Computed values

[r²SCAN] TiReB (titanium rhenium boride) (#63) (remark: −2.03 eV and −3.30 eV on other faces): r²SCAN ΔE_ads(N) = -2.09 eV